Calculated properties

* O6PdSr3Zn (R-3c), vacant zinc site (Va_Zn): HSE06 hybrid DFT trap level Et − Ev (2+/+) 0.25 eV, trap depth Ec − Et (2+/+) 3.57 eV, trap level Et − Ev (-/2-) 1.01 eV, trap depth Ec − Et (-/2-) 2.82 eV
* CsO6PaTe (Imma): r2SCAN meta-GGA shear modulus 58.4 GPa, tensile modulus 146 GPa, Poisson coefficient 0.25, mass density 6.09 g/cm³, B 95.3 GPa, universal anisotropy index A^U 0.22
* ZnSc2S4 (Fd-3m): r2SCAN meta-GGA mass density 3.26 g/cm³, E_compound − E_competing phases 3 meV atom⁻¹, cohesive energy 4.90 eV per atom
* Bi2CrSe4 (C2/m): r2SCAN+rVV10 selenium 4p band centre (filled states only, Fermi level at zero) -3.64 eV